DFT results

MnPt₈Fe₇ (Cmmm) by PBEsol (remark: another spin order may be lower) -> net magnetic moment 26.14 μB/formula unit
LiGeNbO₅ (P2₁/c) by r²SCAN+rVV10 -> magnetic moment 0.00 μB per formula unit
Ba2CdH6 (P-3m1) by HSE06 -> magnetic moment per formula unit 0.00 μB
Al₂MgLa₂O₇ (P-42₁m) by r2SCAN -> total spin moment 0.00 μB per formula unit
CrAgRb₂F₆ (Fm-3m) by WC (remark: other calculations of this phase find no net moment) -> total spin moment per formula unit 3.0 μB
Ru₂Pu (Fd-3m) by PBEsol -> total spin moment 4.08 μB per formula unit
K3Rh (Fm-3m) by r²SCANh -> total magnetic moment 0.00 μB per formula unit
Zn₃Co₂Sb₄ (P-1) by r²SCAN+rVV10 -> total spin moment per formula unit 0.00 μB
Cr₃Nb₂TaN₆ (P31m) by optB86b-vdW (remark: another spin order may be lower) -> magnetic moment 4.30 μB per formula unit
SnAlAsO₄ (P2₁/m) by r²SCAN+rVV10 -> magnetic moment 0.00 μB/formula unit
Mn3Pd9In3Al (Pm-3m) by r2SCAN -> magnetic moment 4.56 μB per formula unit
Au₆MnTi (C2/m) by r2SCAN -> total magnetic moment 4.68 μB per formula unit